DFT results

With r²SCAN + SOC, we obtain for SnCsS3 in P-1 a valence spin splitting of 0.00 meV, a valence spin splitting coefficient α of 0.00 eV Å, a conduction spin splitting of 0.00 meV and a conduction spin splitting coefficient α of 0.00 eV Å.

With r²SCAN + SOC, we obtain for C14H15Cl2NS in P-1 a valence spin splitting of 0.00 meV, a valence spin splitting coefficient α of 0.00 eV Å, a conduction spin splitting of 0.00 meV and a conduction spin splitting coefficient α of 0.00 eV Å.

Calculations on GaLi2BS4 in I-4 with r²SCAN + SOC yield a valence spin splitting of 0.00 meV, a valence spin splitting coefficient α of 0.05 eV Å and a conduction spin splitting of 0.00 meV.

Calculations on Cs3K2CuP2 in R-3m with r²SCAN + SOC yield a valence spin splitting of 0.00 meV, a valence spin splitting coefficient α of 0.00 eV Å, a conduction spin splitting of 0.00 meV and a conduction spin splitting coefficient α of 0.00 eV Å.

With r²SCAN + SOC, we obtain for NbCs2SBr5 in I4mm a valence spin splitting of 0.00 meV and a conduction spin splitting of 0.00 meV.

With r²SCAN + SOC, we obtain for Ba6As3Br2Cl in P-3m1 a valence spin splitting of 0.00 meV, a valence spin splitting coefficient α of 0.00 eV Å, a conduction spin splitting of 0.00 meV and a conduction spin splitting coefficient α of 0.00 eV Å.

With r²SCAN + SOC, we obtain for Cs3Al2Bi3 in P21/m a valence spin splitting of 0.00 meV, a valence spin splitting coefficient α of 0.00 eV Å, a conduction spin splitting of 0.00 meV and a conduction spin splitting coefficient α of 0.00 eV Å.

Calculations on TiNaF5 in C2/c with r²SCAN + SOC yield a valence spin splitting of 0.00 meV, a valence spin splitting coefficient α of 0.00 eV Å, a conduction spin splitting of 0.00 meV and a conduction spin splitting coefficient α of 0.00 eV Å.

With r²SCAN + SOC, we obtain for C7H5N3O6 in P-1 a valence spin splitting of 0.00 meV, a valence spin splitting coefficient α of 0.00 eV Å, a conduction spin splitting of 0.00 meV and a conduction spin splitting coefficient α of 0.00 eV Å.

With r²SCAN + SOC, we obtain for La4Si2O7S3 in I41/amd a valence spin splitting of 0.00 meV, a valence spin splitting coefficient α of 0.00 eV Å, a conduction spin splitting of 0.00 meV and a conduction spin splitting coefficient α of 0.00 eV Å.

Calculations on ZrAg2SrCl8 in P-1 with r²SCAN + SOC yield a valence spin splitting of 0.00 meV, a valence spin splitting coefficient α of 0.00 eV Å, a conduction spin splitting of 0.00 meV and a conduction spin splitting coefficient α of 0.00 eV Å.

With r²SCAN + SOC, we obtain for Hf2(PO4)2(SO4) in Cc a valence spin splitting of 1 meV and a conduction spin splitting of 75 meV.

Calculations on ordered Sr1.25Ca0.75Si in Pm with r²SCAN + SOC yield a valence spin splitting of 4 meV, a valence spin splitting coefficient α of 0.15 eV Å and a conduction spin splitting of 0.00 meV.

With r²SCAN + SOC, we obtain for InSc3Na4S8 in R-3m a valence spin splitting of 0.00 meV, a valence spin splitting coefficient α of 0.00 eV Å, a conduction spin splitting of 0.00 meV and a conduction spin splitting coefficient α of 0.00 eV Å.

Calculations on C10H21NO3 in P21 with r²SCAN + SOC yield a valence spin splitting of 2 meV and a conduction spin splitting of 0.00 meV.

With r²SCAN + SOC, we obtain for NaFrS in P4/nmm a valence spin splitting of 0.00 meV, a valence spin splitting coefficient α of 0.00 eV Å, a conduction spin splitting of 0.00 meV and a conduction spin splitting coefficient α of 0.00 eV Å.